rhombohedral PtNi<sub>3</sub> (R-3m, No. 166) by r2SCAN+rVV10 => total magnetic moment 2.92 μB per formula unit